Simulation summary

PET-OMAD-S (machine-learned potential) predicts that Pb2CdSSe2 in I4mm has a unit cell volume of 306.4 Å³ and a number of atoms in the cell of 12.

r²SCAN gives SrCaYRuO6 in Pc a volume of the conventional unit cell of 264.4 Å³, a number of formula units Z of 2 and a volume per atom of 13.22 Å³.

MACE-MPA-0 (machine-learned potential) predicts that Mo3Rh2Cu3 in R32 has a unit cell volume (hexagonal axes, 24 atoms) of 342.5 Å³.

r2SCAN+U predicts that Cu₂CdPtO₄ in Cmmm has a cell volume V of 200.8 Å³ and a number of formula units Z of 2.

GGA-PBE predicts that TaVSe5 in Pm has a cell volume V (Z = 1) of 188.5 Å³.

r²SCAN predicts that Sn2Si3 in Imm2 has a cell volume of 510.6 Å³ and a number of formula units Z of 4.

GGA-PBEsol predicts that ScGa₂Al₃N₆ in P1 (remark: doubtful: it relaxed to a cell whose proportions differ from the given one's by over 8%) has a unit cell volume (Z = 1) of 136.1 Å³ and a volume per atom of 11.34 Å³.

optB88-vdW gives SnPtS₃Se in P3m1 a unit cell volume of 134.2 Å³ and a number of formula units Z of 1.

r2SCAN+rVV10 gives Ge₄TeSSe₆ in P3m1 a cell volume (12 atoms) of 280.0 Å³.

PET-OMAD-S (machine-learned potential) gives 3C-GeC a unit-cell volume of 95.09 Å³ and a number of formula units Z of 4.

r²SCAN gives Sr₇Al₁₆SnSi₁₆O₆₄ in P3̄ a volume of the unit cell (Z = 1) of 1422 Å³.

BEEF-vdW predicts that dwornikite (NiSO₄·H₂O) has a unit cell volume of 363.2 Å³, a number of atoms in the cell of 36 and a volume per atom of 10.09 Å³.

r2SCAN+rVV10 predicts that Zn₃SeS₂ in Cmc2₁ has a volume of the conventional unit cell of 488.2 Å³ and a number of formula units Z of 4.

rVV10 gives In₂TeS in R3m a unit cell volume (hexagonal axes, 12 atoms) of 387.2 Å³ and a volume per atom of 32.27 Å³.

r²SCAN predicts that TaNb₂Mo₂Rh in I4mm has a unit-cell volume of 395.0 Å³ and a number of formula units Z of 4.

r²SCAN gives YMgAlS4 in Imma a volume of the unit cell (28 atoms) of 601.2 Å³.

r2SCANh gives LiNb₃O₅F₆ in C2/c a unit cell volume (Z = 4) of 820.2 Å³ and a volume per atom of 13.67 Å³.

HSE gives K₃SF in Pm3̄m a volume of the conventional unit cell of 129.2 Å³ and a number of formula units Z of 1.

AM05 predicts that In₅GaAl₂P₆Sb₂ in Pm has a volume of the unit cell of 416.3 Å³, a number of formula units Z of 1 and a volume per atom of 26.02 Å³.

MACE-MPA-0 (machine-learned potential) gives rock-salt LiCl a volume of the conventional unit cell of 139.3 Å³ and a number of atoms in the cell of 8.

GGA-PBE predicts that Cd₄Zn₄S₇Se in P3m1 has a conventional cell volume (16 atoms) of 375.5 Å³.

r2SCAN+D4 gives 2M-WS₂ in C2/m a unit-cell volume of 221.3 Å³ and a number of atoms in the cell of 12.

r²SCAN predicts that Pb₅Hg₂S₆Se in Imm2 has a unit cell volume (28 atoms) of 930.7 Å³.

GGA-PBEsol predicts that Na₄Zn₂FeCuF₁₂ in Cm has a conventional cell volume (40 atoms) of 463.1 Å³.